Computed values

Formula, Space group, Functional, Remark, Magnetic moment [μB/formula unit]
HfNiAs (hafnium nickel arsenide), "Pnma, no. 62", r²SCAN, -, 0.00
KSn2F5 (potassium tin fluoride), "P-1, no. 2", r2SCAN+rVV10, -, 0.00
Zr6MnTe2 (zirconium manganese telluride), "P-62m, no. 189", HSE06, -, 1.93
perovskite NdScO3, -, r²SCAN, 4f moments left out, 0.00
LiCuMn2O8(O2), "P1, no. 1", PBE, -, 2.00
tetrataenite (FeNi), -, LDA (VWN), -, 3.09
Sc6Ti3C8 (scandium titanium carbide), "P-31m, no. 162", r²SCAN, -, 0.00
K4(SO4)Te, "P3m1, no. 156", r2SCAN+rVV10, -, 0.00
GaHfBO5, "P21/c, no. 14", r²SCAN, -, 0.00
double perovskite Ba2ScNbO6, "Fm-3m, no. 225", r2SCANh, -, 0.00
(C4N2Cl4)(Cl2), "P2/m, no. 10", r2SCAN+D4, -, 0.00
CaPdO3 (calcium palladium oxide), "Pnma, no. 62", r²SCAN, -, 0.00
Ni5Au intermetallic, "P4/mmm, no. 123", HSE06, another spin order may be lower, 4.72
BaCa2Sb2 (barium calcium antimonide), "P-3m1, no. 164", r²SCAN, -, 0.00
LuPdPb, P-62m, PBE, -, 0.00
BaCaCu3 intermetallic, "R-3m, no. 166", r²SCAN, -, 0.00